| Formula | Symmetry | Functional | Nearest neighbours (Co–Co) [Å] | Nearest neighbours (Co–Ir) [Å] | Nearest neighbours (Zr–Co) [Å] | Nearest neighbours (Zr–Ir) [Å] | Nearest neighbours (Mn–Ir) [Å] |
|---|---|---|---|---|---|---|---|
| IrCo<sub>7</sub>MnZr<sub>3</sub> | R3m, rhombohedral | r2SCAN | 2.41 | 2.51 | 2.79 | 2.84 | 2.85 |